Task: estimate the r2SCAN-L result for CdSnSTe (R3m) (remark: doubtful: it includes the strain energy of another functional's geometry).
Answer: energy of formation -0.40 eV per atom